Q: What does PET-OMAD-S (machine-learned potential) give for ZnMgSe2 in Cm?
A: The transverse sound velocity vt of the polycrystalline aggregate is 2.084 km s⁻¹ and the Debye temperature from elastic wave velocities is 241.0 K.

Task: estimate the PET-OMAD-S (machine-learned potential) result for PbAg3 in Pm-3m.
Answer: transverse sound velocity vt of the polycrystalline aggregate 1.253 km s⁻¹ and Debye temperature from elastic wave velocities 157.3 K

Q: What does DFT (PBEsol) give for AlInN2 in P3m1?
A: The transverse sound velocity vt of the polycrystalline aggregate is 3.726 km s⁻¹ and the Debye temperature from elastic wave velocities is 527.9 K.

Task: estimate the DFT (PBEsol) result for Ta2ZrB6 in R-3m.
Answer: transverse sound velocity vt of the polycrystalline aggregate 4.716 km s⁻¹ and Debye temperature from elastic wave velocities 735.5 K

Task: estimate the PET-OMAD-S (machine-learned potential) result for Y4As3P in Pm-3m.
Answer: transverse sound velocity vt of the polycrystalline aggregate 3.016 km s⁻¹ and Debye temperature from elastic wave velocities 349.0 K

Task: estimate the DFT (PBEsol) result for Rb3CsCl4 in Pm-3m.
Answer: transverse sound velocity vt of the polycrystalline aggregate 1.614 km s⁻¹ and Debye temperature from elastic wave velocities 161.2 K

Task: estimate the DFT (LDA) result for ZnMgTe2 in P-4m2.
Answer: transverse sound velocity vt of the polycrystalline aggregate 1.866 km s⁻¹ and Debye temperature from elastic wave velocities 201.3 K

Q: What does PET-OMAD-S (machine-learned potential) give for LiCuGa2Te4 in I-4?
A: The transverse sound velocity vt of the polycrystalline aggregate is 1.803 km s⁻¹ and the Debye temperature from elastic wave velocities is 198.1 K.

Task: estimate the DFT (PBEsol) result for La4SbP3 in Pm-3m.
Answer: transverse sound velocity vt of the polycrystalline aggregate 2.706 km s⁻¹ and Debye temperature from elastic wave velocities 293.1 K

Q: What does DFT (PBEsol) give for GaAl2PAs2 in I-4m2?
A: The transverse sound velocity vt of the polycrystalline aggregate is 3.340 km s⁻¹ and the Debye temperature from elastic wave velocities is 394.6 K.

Q: What does DFT (PBEsol) give for Li3NaBr4 in Pm-3m?
A: The transverse sound velocity vt of the polycrystalline aggregate is 2.173 km s⁻¹ and the Debye temperature from elastic wave velocities is 257.6 K.

Task: estimate the EAM (force field) result for Cu6AuPt in Fm-3m.
Answer: transverse sound velocity vt of the polycrystalline aggregate 1.687 km s⁻¹ and Debye temperature from elastic wave velocities 244.5 K

Task: estimate the DFT (PBEsol) result for Pb3CaS4 in Pm-3m.
Answer: transverse sound velocity vt of the polycrystalline aggregate 2.242 km s⁻¹ and Debye temperature from elastic wave velocities 254.0 K

Q: What does MACE-MPA-0 (machine-learned potential) give for Co4W4B2AsP in Pm?
A: The transverse sound velocity vt of the polycrystalline aggregate is 3.041 km s⁻¹ and the Debye temperature from elastic wave velocities is 451.2 K.

Task: estimate the DFT (PBEsol) result for GaBP2 in P-4m2 (under biaxial strain of +2% in the (001) plane).
Answer: transverse sound velocity vt of the polycrystalline aggregate 4.650 km s⁻¹ and Debye temperature from elastic wave velocities 607.5 K

Q: What does DFT (PBEsol) give for GaB2P3 in I-4m2?
A: The transverse sound velocity vt of the polycrystalline aggregate is 5.280 km s⁻¹ and the Debye temperature from elastic wave velocities is 718.5 K.

Q: What does DFT (PBEsol) give for Al2OsNi in P4/mmm?
A: The transverse sound velocity vt of the polycrystalline aggregate is 3.488 km s⁻¹ and the Debye temperature from elastic wave velocities is 495.3 K.

Task: estimate the PET-OMAD-S (machine-learned potential) result for OsRuSi2 in P4/mmm.
Answer: transverse sound velocity vt of the polycrystalline aggregate 3.252 km s⁻¹ and Debye temperature from elastic wave velocities 466.1 K

Task: estimate the DFT (PBEsol) result for lithium calcium germanate in I-42m (under biaxial strain of +4.5% in the (001) plane).
Answer: transverse sound velocity vt of the polycrystalline aggregate 3.641 km s⁻¹ and Debye temperature from elastic wave velocities 537.6 K

Q: What does DFT (PBEsol) give for Ba2NH in R-3m (+0.5% biaxial strain in the (0001) plane)?
A: The transverse sound velocity vt of the polycrystalline aggregate is 2.030 km s⁻¹ and the Debye temperature from elastic wave velocities is 234.8 K.

Q: What does DFT (LDA) give for K2MgZnF6 in Fm-3m?
A: The transverse sound velocity vt of the polycrystalline aggregate is 3.471 km s⁻¹ and the Debye temperature from elastic wave velocities is 499.8 K.

Q: What does DFT (PBEsol) give for GaBPSb in P3m1?
A: The transverse sound velocity vt of the polycrystalline aggregate is 3.579 km s⁻¹ and the Debye temperature from elastic wave velocities is 441.9 K.

Q: What does PET-OMAD-S (machine-learned potential) give for AgAl3 in Pm-3m?
A: The transverse sound velocity vt of the polycrystalline aggregate is 2.629 km s⁻¹ and the Debye temperature from elastic wave velocities is 346.2 K.

Q: What does DFT (PBEsol) give for zincite (zinc(II) oxide) (under biaxial strain of -1% in the (0001) plane)?
A: The transverse sound velocity vt of the polycrystalline aggregate is 2.583 km s⁻¹ and the Debye temperature from elastic wave velocities is 382.8 K.
When unstrained ZnO (wurtzite, P63mc) is measured, the Debye temperature is 416 K (extrapolated to 0 K). When unstrained ZnO (zincite, P63mc) is measured, the transverse speed of sound is 2.95 km/s.